## rhombohedral BiBr6CsLi2 in R-3, (10-10) in-plane biaxial strain of -0.5%
r2SCAN results
unit-cell edge length c: 26.17 Å
crystal density: 3.740 g/cm3
mean distance to the closest neighbouring atom: 2.838 Å
shortest Br–neighbor distance in the first coordination shell: 2.730 Å
maximum distance from Br to its first-shell neighbors: 2.869 Å
ε_⊥ (normal to the (10-10) plane): 0.284 %

## orthorhombic tin monoxide in Pmn21, (001) in-plane biaxial strain of -1%
r²SCAN+rVV10 results
remark: doubtful
unit-cell edge length c: 4.067 Å

## rhombohedral BiCrF6 in R-3
r2SCAN results
unit-cell edge length c: 14.62 Å
crystal density: 5.317 g/cm3
mean distance to the closest neighbouring atom: 1.955 Å

## trigonal AlN2Y in P3m1, (10-10) in-plane biaxial strain of -1.5%
r2SCAN results
unit-cell edge length c: 5.400 Å
crystal density: 4.255 g/cm3
mean distance to the closest neighbouring atom: 1.964 Å
shortest Y–neighbor distance in the first coordination shell: 2.139 Å
maximum distance from Y to its first-shell neighbors: 2.327 Å
ε_⊥ (normal to the (10-10) plane): 1.594 %